Simulation summary

HSE06 gives Ni<sub>2</sub>LiAsP (space group Cmcm) a unit cell volume of 275.7 Å³ and a number of atoms in the cell of 20. SCAN+rVV10 gives Ga5As4P (space group Imm2) a unit cell volume of 440.4 Å³ and a number of atoms in the cell of 20. r²SCAN+rVV10 predicts that CuGd<sub>2</sub>KSe<sub>4</sub> (space group Cmcm) has a unit cell volume (Z = 4) of 822.4 Å³. PET-OMat-S (machine-learned potential) predicts that Ti4Te3Se (space group C2) has a unit cell volume of 326.8 Å³ and a number of formula units Z of 2. MS2 gives hexagonal Mn5Si3 (space group P63/mcm) a unit cell volume (16 atoms) of 187.7 Å³. r2SCAN predicts that Be<sub>8</sub>GeSi<sub>2</sub>As<sub>2</sub>Se<sub>7</sub> (space group P-4m2) has a unit cell volume (20 atoms) of 360.0 Å³ and a volume per atom of 18.00 Å³. PET-OMat-S (machine-learned potential) predicts that CoRu<sub>2</sub>Mn (space group P3m1) has a unit cell volume of 49.09 Å³ and a number of atoms in the cell of 4. MS2 predicts that D03 WTa3 (space group Fm-3m) has a unit cell volume of 271.6 Å³ and a number of formula units Z of 4. rVV10 gives V<sub>2</sub>Mg<sub>2</sub>IBr<sub>7</sub> (space group Cm) (remark: not the ground state) a unit cell volume of 656.2 Å³ and a number of formula units Z of 2. LDA predicts that Mg<sub>5</sub>SSe<sub>4</sub> (space group R3m) has a unit cell volume (hexagonal axes) of 755.4 Å³, a number of formula units Z of 3 and a volume per atom of 25.18 Å³. PBEsol predicts that NbBa<sub>2</sub>ScO<sub>6</sub> (space group P4/mmm) has a unit cell volume (10 atoms) of 139.0 Å³. PBE+D3(BJ) predicts that In<sub>4</sub>C<sub>2</sub>TeSe (space group R3m) has a unit cell volume (hexagonal axes, 48 atoms) of 1129 Å³.